First-principles data

compound; symmetry; functional; lowest optical phonon at the zone centre (negative if imaginary) [cm⁻¹]
MgPb2Br5Cl; Cm; PET-OMat-S (machine-learned potential); 20.80